Simulation summary

When Ca₅Ge₂HI in I4/mcm, no. 140 is calculated with r2SCAN, the net magnetic moment is 0.00 μB per formula unit. We ran r2SCAN+rVV10 on ScSb₃Te₆ in P2₁/m, no. 11 and found that its net magnetic moment is 0.00 μB per formula unit. When LaCeH6 in R-3m is calculated with PBE (remark: another spin order may be lower), the net magnetic moment is 1.02 μB per formula unit. When L10 VIr is calculated with PBE, the net magnetic moment is 0.00 μB per formula unit. We ran PBEsol on Ru₆Co₆Cu₃Ni in Fmm2, no. 42 (remark: another spin order may be lower) and found that its net magnetic moment is 9.49 μB per formula unit. We ran r2SCAN+rVV10 on KBaBi₂O₆ in Fm-3m, no. 225 and found that its net magnetic moment is 0.00 μB per formula unit. We ran r2SCAN0 on Ba₇Ca₁₆HgBr₄₈ in Cm, no. 8 and found that its net magnetic moment is 0.00 μB per formula unit. When WCoP in P-62m, no. 189 is calculated with r2SCAN, the net magnetic moment is 0.67 μB per formula unit. We ran LDA on HFeSe₂ in Pnnm, no. 58 (remark: another spin order may be lower) and found that its net magnetic moment is 0.66 μB per formula unit. When GeTeSe in P2₁/m, no. 11 is calculated with r2SCAN+rVV10, the net magnetic moment is 0.00 μB per formula unit. We ran r2SCAN on Ba₂PdSi₂O₇ in P-42₁m, no. 113 and found that its net magnetic moment is 0.00 μB per formula unit. When Al₇Ge₂ in R-3m, no. 166 is calculated with r2SCAN, the net magnetic moment is 0.00 μB per formula unit. When Bi₂MnFeO₆ in Pc, no. 7 is calculated with r2SCAN+U+rVV10, the net magnetic moment is 0.00 μB per formula unit. We ran r2SCAN on BaSi₂ in P6/mmm, no. 191 and found that its net magnetic moment is 0.00 μB per formula unit. We ran r2SCAN on Hf₂Zr₃Ir₃N in P4/mmm, no. 123 and found that its net magnetic moment is 0.00 μB per formula unit. When K₂AgPuCl₈ in P2/m, no. 10 is calculated with r2SCAN+rVV10, the net magnetic moment is 3.0 μB per formula unit.